Within SCAN, AsK3P2 (C2/c) is found to have a conduction-band effective mass of 1.98 m_0.
the gallium(II) sulfide/magnesium thioaluminate vdW heterojunction was studied in r2SCAN+rVV10 with HSE06 band edges (remark: this method failed a lab check: barrier for holes), where its valence band offset ΔE_v (positive if lower in GaS) equals 0.877 eV.